{"formula": "WLa2Te6O18", "sg": "P3c1, trigonal", "xc": "r2SCAN+rVV10", "pressure derivative of the band gap [meV/GPa]": -17.5, "theoretical band gap volume deformation potential [eV]": 1.00, "theoretical hydrostatic deformation potential of the lowest direct gap (dE/d ln V) [eV]": 0.93, "B [GPa]": 57.4}
{"formula": "P42/mnm IrO2(110) on Cmce Ba5Sb4(100)", "xc": "r2SCAN+rVV10", "remark": "this method failed a lab check: work of separation", "work of separation [J/m²]": 2.52}
{"formula": "Ir3Zn intermetallic", "sg": "Imm2, orthorhombic", "xc": "DFT-r2SCAN", "bare intraband plasma frequency ħω_p [eV]": 5.66, "minimum principal-axis bare plasma energy ħω_p,min [eV]": 3.67, "Q_LSP (−ε′/ε″) at 633 nm": 0.21, "solar absorptivity of the opaque material [%]": 33, "daylight transmittance of a 10 nm film [%]": 14, "⟨ε2^inter⟩ (800–2500 nm)": 54}
{"formula": "Y2Pt3GaSi4", "sg": "P-4m2", "xc": "DFT-r2SCAN", "elastic modulus [GPa]": 110, "lateral contraction ratio ν": 0.38, "ρ [g/cc]": 9.11, "B [GPa]": 147, "universal anisotropy factor AU": 0.50}
{"formula": "MnPd6Ga2 intermetallic", "sg": "C2/m, monoclinic", "xc": "DFT-r2SCAN", "cell volume per atom [Å^3/atom]": 14.7}
{"formula": "Pd14PtZn intermetallic", "sg": "P4/mmm, tetragonal", "xc": "DFT-r2SCAN", "Vzz(Zn) [×10²¹ V/m²]": -0.65, "η of the EFG at Zn": 0.00, "absolute value of eQV_zz/h at the zinc nucleus [MHz]": 1.90, "highest nuclear quadrupole resonance frequency of zinc [MHz]": 0.571}
{"formula": "melt-quenched amorphous Co-Cr-P (12 at.% Cr and 12 at.% P, balance Co)", "xc": "DFT-r2SCAN", "remark": "a learned potential made the glass", "phonon heat capacity Cv(500 K) in the harmonic approximation [J/(g K)]": 0.440, "phonon heat capacity Cv(600 K) in the harmonic approximation [J/(g K)]": 0.445}
{"formula": "beta-Al2Ca3N4", "case": "N interstitial, Δμ at the growth limit of lowest defect ΔHf", "xc": "r2SCAN with HSE06 band edges", "defect formation energy ΔHD,q (q = 0, EF = EV) [eV]": 2.87, "defect formation energy ΔHD,q (q = -1, EF = EV) [eV]": 4.62, "defect formation energy ΔHD,q (q = -3, EF = EV) [eV]": 12.44}
{"formula": "HfZr2N4 (hafnium zirconium nitride)", "sg": "Cmcm, orthorhombic", "xc": "DFT-r2SCAN", "G [GPa]": 119, "elastic modulus [GPa]": 305, "lateral contraction ratio ν": 0.29, "ρ [g/cc]": 8.14, "B [GPa]": 235, "universal anisotropy factor AU": 1.2}
{"formula": "Co3Ru4Cu5", "sg": "P3m1", "xc": "SevenNet-0 (machine-learned potential)", "formation energy per atom [eV atom⁻¹]": 0.18}
{"formula": "wurtz-stannite MgCu2SiS4", "xc": "DFT-r2SCAN", "average self-force constant of Cu [N/m]": 64, "average self-force constant of Mg [N/m]": 102, "average self-force constant of Si [N/m]": 289, "average self-force constant of S [N/m]": 170}
{"formula": "Mg4SbAs7", "sg": "P1", "xc": "DFT-r2SCAN", "cell volume per atom [Å^3/atom]": 27.9}